melilite-type Nd2Be2SiO7 | DFT-r2SCAN | electron mass m* in the basal (ab) plane 0.81 m0 | electron effective mass along [001] 0.96 m0